DFT results

Compound; Space group; System; Method; Remark; Result
GaZnTi4C2; P-6m2; -; r2SCAN; -; ρ 5.33 g/cm3
Sn4Co; P4/mmm; -; r2SCAN; -; "electric field gradient (EFG) Vzz at cobalt nuclei 1.06 ×10²¹ V/m²; asymmetry parameter of the electric field gradient at Co 0.00; magnitude of the Co quadrupole coupling constant 10.8 MHz; max. NQR freq. (Co) 2.31 MHz; electric field gradient (EFG) Vzz at tin nuclei 11.7 ×10²¹ V/m²; asymmetry parameter of the electric field gradient at Sn 0.63"
Ti2WCo; P4/mmm; -; r2SCAN; -; "unscreened intraband plasma energy 4.98 eV; minimum Drude plasma frequency over polarization directions 3.72 eV; energy of the lowest-lying plasmon 14.65 eV; solar-weighted absorptance of an optically thick sample 39 %; daylight transmission at 10 nm thickness 19 %; hyperbolic bandwidth 0.00 eV"
silicon aluminum lanthanum oxide glass (Al/(Si+Al+La) = 0.33, La/(Si+Al+La) = 0.3); -; -; r2SCAN+rVV10; a learned potential made the glass; "isochoric specific heat capacity from harmonic phonons at 500 K 0.637 J g⁻¹ K⁻¹; isochoric specific heat capacity from harmonic phonons at 600 K 0.668 J g⁻¹ K⁻¹"
P-6m2 LiPd (10-10)/Im-3m W (100) interface, fit 3; -; -; r2SCAN+rVV10; -; "work of separation W_sep 3.83 J m-2; shortest nearest-neighbour distance across the interface 2.64 Å; Φ(film) − Φ(substrate) 0.0111 eV"
Al2O3 glass; -; manganese on the aluminum site, arithmetic mean over sites; HSE06; "this method failed its lab check; a learned potential made the glass"; effective correlation energy U_eff at q = 0 1.86 eV
InZnPtNi; F-43m; -; r2SCAN; -; density of states at the Fermi level with spin-orbit coupling 0.47 per eV per atom
η-Sn4Au; Ccce; 3d5/2 core orbital of tin; HSE06; -; core-level binding energy referenced to the Fermi level 482.53 eV